First-principles data

According to r2SCAN+rVV10, Ba<sub>2</sub>RhIn (Cm, No. 8) has a worst-axis resistivity scaling figure of merit ρ<sub>0</sub> × λ of 31.6 ×10⁻¹⁶ Ω m² and a charge-current spin polarization P<sub>j</sub> of -1 %. At the r2SCAN + SOC level, n-type carriers in BaCuSi<sub>2</sub>P<sub>3</sub> (P2<sub>1</sub>/m, No. 11) (remark: The undoped crystal's own electrons and holes change the coefficient by 10 μV/K or more up to 10¹⁸ per cm³ at 900 K, and the second set's often at heavier doping and lower temperature too. Those values hang on the gap, and on giving electrons and holes the same relaxation time. r2SCAN usually makes a gap too narrow. HSE06 gives these bands a gap of 1.13 eV) shows a thermopower at 300 K for a doping level of 1e+18 cm⁻³ of -413 μV/K, a thermopower at 300 K for a doping level of 1e+19 cm⁻³ of -220 μV/K and a thermopower at 300 K for a doping level of 1e+20 cm⁻³ of -67 μV/K. According to r²SCAN, LaPt<sub>3</sub> (R-3m, No. 166) has a mean La Bader volume of 19.7 Å^3 and a mean Pt Bader volume of 19.2 Å^3. According to r²SCAN, Rb<sub>3</sub>Pt<sub>2</sub>O<sub>6</sub> (R-3, No. 148) has an electric field gradient V<sub>zz</sub> at Rb of 5.52 ×10²¹ V/m², a quadrupole asymmetry parameter for rubidium of 0.86, a Rb quadrupolar coupling constant C<sub>Q</sub> (absolute value) of 17.8 MHz and a Rb NQR frequency ν<sub>NQR</sub> (highest line) of 9.95 MHz. At the r²SCAN level, Cu<sub>3</sub>Te<sub>2</sub> (P4mm, No. 99) shows an unscreened Drude plasma energy of 3.77 eV, a smallest principal Drude plasma energy ħω_p of 2.88 eV, a lowest plasmon energy of 1.74 eV, a width of the transparency window above the plasmon of 0.00 eV, a percentage of solar radiation absorbed by an opaque slab of 55 % and a visible light transmission (VLT) through a 10 nm film of 47 %. According to r2SCAN+rVV10, the (001) surface of Ba5Hf4S13 (I4/mmm) (ending in S over Ba, from the bulk band edges) has a surface ionization potential of 4.29 eV. According to GGA-PBEsol, ZrTiS<sub>2</sub> (Pmmn, No. 59) (2 + 2 superlattice) has an electronic DOS in a window of about ±0.4 eV centered on the Fermi energy of 0.493 states/eV per atom. At the r2SCAN+U level, Cs<sub>3</sub>K<sub>2</sub>VF<sub>9</sub> (C2/m, No. 12) shows a local magnetic moment on V of 0.79 μB. At the r2SCAN+rVV10 level, alpha-GaGeTe (at 300 K) shows a wavenumber below which vibrational modes carry 50% of the heat current of 48 cm^-1 and a wavenumber below which vibrational modes carry 90% of the heat current of 95 cm^-1. At the r²SCAN level, Ca<sub>2</sub>Rh<sub>5</sub>AgB<sub>2</sub> (P4/mbm, No. 127) shows a CIELAB lightness L* of 80, an a* (CIELAB colour) of -3, a b* coordinate in CIELAB colour space of 9 and a C* of 9. At the r2SCAN+U level, PbMn<sub>2</sub>O<sub>6</sub> (P-31m, No. 162) shows an energy above the hull (EAH) of 0.0 meV atom⁻¹, a mass density of 7.11 g/cm^3 and an E<sub>form</sub> (SOC) of -1.578 eV per atom. At the mTASK level, Mg<sub>5</sub>ZnO<sub>6</sub> (P4/mmm, No. 123) (+2% biaxial strain in the (001) plane) shows a theoretical lowest direct band-gap energy E<sub>dir</sub> of 5.656 eV. At the r²SCAN level, Cd<sub>2</sub>AuPuO<sub>6</sub> (C2/m, No. 12) shows a volume per atom of 14.8 Å³/atom. At the r2SCAN+rVV10 level, AuTe2Cl (Cmcm) shows a plasma frequency of 1.09 eV, an rms Fermi velocity ⟨v_F²⟩^(1/2) of 4.49 ×10⁵ m/s, a resistivity–mean free path product (ρλ) of 219 ×10⁻¹⁶ Ω m², a ħω_p,min of 0.18 eV, a largest principal value of ω<sub>p</sub> of 1.60 eV and a best-axis ρλ of 127 ×10⁻¹⁶ Ω m². At the r²SCAN level, SrAl<sub>2</sub>(PO<sub>4</sub>)<sub>2</sub>F<sub>2</sub> (P2<sub>1</sub>2<sub>1</sub>2<sub>1</sub>, No. 19) (remark: without LO-TO splitting) shows a highest Γ-point phonon frequency of 1163 cm^-1. According to r²SCAN, GeBi2S2Te2 (Pmm2) (at 2 GPa) has a distance from sulfur to the furthest atom in its first coordination sphere of 3.031 Å and a volume change of -6.563 %.